Calculated properties

| compound | symmetry | functional | remark | result | measured |
|---|---|---|---|---|---|
| gadolinium magnesium oxide Gd2MgO4 | P6_3/mmc | r²SCAN | - | maximum local moment m_max 6.82 μB; magnetization 0.00 T; energetic preference for ferromagnetism over the lowest-lying alternative ordering -4 meV per magnetic atom | - |
| intermetallic Fe7CuAl14 | P4/mmm | r²SCAN | - | maximum local moment m_max 1.02 μB; magnetization 0.00 T; abs((N_↑ − N_↓)/(N_↑ + N_↓)) at E_F 0.00 %; energetic preference for ferromagnetism over the lowest-lying alternative ordering -19 meV per magnetic atom | - |
| γ-Fe2WO6 | - | r2SCAN+U | - | maximum local moment m_max 3.80 μB; magnetization 0.00 T; energetic preference for ferromagnetism over the lowest-lying alternative ordering -223 meV per magnetic atom | - |
| iron iridium oxide Fe3IrO6 | R-3 | r²SCAN | - | maximum local moment m_max 3.74 μB; magnetization 0.00 T; energetic preference for ferromagnetism over the lowest-lying alternative ordering -159 meV per magnetic atom | - |
| Rb2MnZr3O2F12 | Imm2 | r2SCAN+U+rVV10 | the magnetic order is undecided | maximum local moment m_max 4.23 μB; magnetization 0.00 T; energetic preference for ferromagnetism over the lowest-lying alternative ordering 0.0 meV per magnetic atom | - |
| cobalt manganese silicide Co2MnSi | Imm2 | r²SCAN | - | maximum local moment m_max 3.17 μB; magnetization 1.56 T; abs((N_↑ − N_↓)/(N_↑ + N_↓)) at E_F 31 %; energetic preference for ferromagnetism over the lowest-lying alternative ordering 33 meV per magnetic atom | Co2MnSi (Fm-3m): saturation magnetisation 1.282 T (bulk); Co2MnSi (L21, Fm-3m): ordered moment 3.6 μB (for Mn) |
| nickel bismuth nitride Ni3BiN | Cmcm | r2SCAN+rVV10 | the magnetic order is undecided | maximum local moment m_max 0.16 μB; magnetization 0.03 T; abs((N_↑ − N_↓)/(N_↑ + N_↓)) at E_F 27 %; energetic preference for ferromagnetism over the lowest-lying alternative ordering 2 meV per magnetic atom | - |
| cobalt rhodium molybdenum sulfide Co8Rh15MoS32 | R-3m | r²SCAN | the magnetic order is undecided | maximum local moment m_max 2.13 μB; magnetization 0.04 T | - |